BaVO(H2PO4)(PO4)·H2O (P21/c) by r²SCAN+U → b-axis hole effective mass 4.0 m₀
CsNpPo2 (P63/mmc) by r²SCAN+rVV10 → hole effective mass in the ab plane 0.46 m₀
BYF (BaY₂F₈) (#123) by r2SCAN → hole effective mass in the ab plane 2.1 m₀
Rb₂Fe₂Cl₇ (#12) by r²SCAN+U+rVV10 → hole effective mass along the a axis 18 m₀